First-principles data

## NaNbSiO5 [P21/c, #14]
r²SCAN+rVV10 results
total magnetic moment: 0.00 μB per formula unit

## TlPbCuSiO4 [P21, #4]
r²SCAN+U results
total magnetic moment: 0.00 μB per formula unit